DFT-r2SCAN predicts that trigonal Ga6Ba5F2 (space group P-3c1) has a conduction-band effective mass of 1.40 m0.

DFT-r2SCAN predicts that monoclinic Sc5Se2 (space group C2/c) has an unscreened plasma frequency of 1.56 eV, a r.m.s. Fermi speed of 1.43 ×10⁵ m/s, a product of resistivity and mean free path of 31.3 ×10⁻¹⁶ Ω m², a minimum plasma frequency of 1.35 eV, a maximum plasma energy ħω_p of 1.84 eV and a resistivity–mean free path product along the best axis of 23.4 ×10⁻¹⁶ Ω m².

r2SCAN+rVV10 gives tetragonal In5AuTe8 (space group P-42m) an average partial charge on gold by Bader partitioning of -0.28 e, an average partial charge on indium by Bader partitioning of 0.79 e and an average partial charge on tellurium by Bader partitioning of -0.46 e.

r2SCAN+rVV10 predicts that orthorhombic ZrGe(001) on top of hexagonal NbN(10-11) has an ideal work of separation of 3.20 J/m², a smallest cross-interface atomic separation of 2.36 Å and a work function of ZrGe minus that of NbN of 0.181 eV.

r2SCAN+rVV10 predicts that orthorhombic C6H4CoN4O2 (space group P2_12_12_1) has a modulus of elasticity in shear of 8.5 GPa, a Young's modulus E of 22.1 GPa, a Poisson's ratio ν of 0.29, a ρ_calc of 2.03 g/cm3, a bulk modulus B of 13.2 GPa and an A^U of 11.

DFT-r2SCAN gives the P–B complex (P_Si–B_Si) in sinoite (disilicon dinitride oxide) a metastable ε(-1/0) − E_v of 5.40 eV and a metastable ε(-2/-1) − E_v of 3.72 eV.

DFT-r2SCAN gives LaBiV2O8 (space group I-4m2) a Fröhlich coupling constant α for holes of 5.13, an E_bind of the hole polaron of 238 meV and an effective longitudinal optical phonon frequency of 43 meV.

DFT-r2SCAN predicts that Ti4Fe (space group I4/m) (at 12 GPa) has a mean density of states in a window of roughly ±0.2 eV centred on E_F of 1.114 states/eV per atom.

DFT-r2SCAN gives Ca5Al2Si3O14 (space group C2/c) a ρ_calc of 3.74 g/cm3, a signed distance to the hull of all other phases (positive above) of 57 meV/atom and a cohesive energy of 6.24 eV/atom.

DFT-r2SCAN predicts that tetragonal Y2BC2 (space group I4/mmm) has an atomic volume of 14.5 Å³/atom.

DFT-r2SCAN gives orthorhombic Al3Ag4 (space group Fmmm) a mean density of states in a window of roughly ±0.4 eV centred on E_F of 0.245 states/eV per atom.

r2SCAN+rVV10 gives NpS2I2 (space group C2/m) a cohesive energy of 3.92 eV/atom, a ρ_calc of 5.35 g/cm3 and a DFT+SOC formation energy of -1.108 eV/atom.

DFT-r2SCAN predicts that tetragonal ZnAg4Sr5 (space group P4/mmm) has a worst-axis ρ_0λ of 17.5 ×10⁻¹⁶ Ω m².

DFT-r2SCAN gives Cu2ZnSnSe3S (space group Cm) a Cu 3d PDOS at E_F (states/eV/Cu atom) of 0.004, a Zn 3d PDOS at E_F (states/eV/Zn atom) of 0.00, a Sn 5s PDOS at E_F (states/eV/Sn atom) of 0.00, a Sn 5p PDOS at E_F (states/eV/Sn atom) of 0.00, a Se 4p PDOS at E_F (states/eV/Se atom) of 0.003 and a S 3p PDOS at E_F (states/eV/S atom) of 0.002.

r2SCAN+rVV10 gives monoclinic SnNiSe4 (space group C2/m) a Re(ε) at 633 nm of -2.2 and an optical dielectric constant (imaginary part, 633 nm) of 17.

r2SCAN+U predicts that hexagonal FeBaO3 (space group P6_3/mmc) has a NN Fe–O separation of 1.95 Å and a NN Ba–O separation of 2.84 Å.

r2SCAN+rVV10 predicts that triclinic C18H24CuN2O12 (space group P-1) has a site-resolved magnetic moment (Cu) of 0.70 Bohr magnetons.

r2SCAN+rVV10 gives monoclinic C8H24Br3N4O4Pd (space group C2) a bulk modulus of 21 GPa.

r2SCAN shifted to the HSE06 gap + SOC gives monoclinic NpAuBaO6 (space group C2) a calculated absorption onset relative to the band gap of 0.06 eV, an absorption threshold for vertical transitions at α = 10 μm⁻¹ of 3.34 eV, an α_dir(589 nm) of 0.00 per μm and an ideal PCE at 0.5 μm absorber thickness (direct transitions only) of 14.4 %.

DFT-PBEsol predicts that tetragonal RuNa2O2Cl4 (space group I4/mmm) has a Voigt–Reuss–Hill shear modulus of 9.64 GPa, a Hill Young's modulus E_H of 24.68 GPa, a single-crystal elastic constant C11 of 44.04 GPa, a single-crystal elastic constant C12 of 14.70 GPa and a single-crystal elastic constant C13 of 7.74 GPa.

DFT-r2SCAN predicts that Ca3La2Ag3VF18 (space group Pm) has a ρ_calc of 5.09 g/cm3, a signed distance to the hull of all other phases (positive above) of 79 meV/atom and a cohesive energy of 5.04 eV/atom.

DFT-r2SCAN gives Hf2W2N3 (space group Imm2) (remark: doubtful) an EPC constant λ of 1.512 and an electron mean free path at 300 K of 1.318 nm.

r2SCAN+rVV10 predicts that a-Se0.7As0.25In0.05 (remark: a learned potential made the glass) has a volumetric mass density of 4.535 g/cm3, an elastic modulus of 16.916 GPa, an average coordination number of 2.410, a bond length (mean) of 2.452 Å and a ΔE_form of -0.064 eV/atom.

DFT-r2SCAN predicts that monoclinic Pd2Ni2Ti3As4 (space group Pm) has an atomic volume of 15.5 Å³/atom.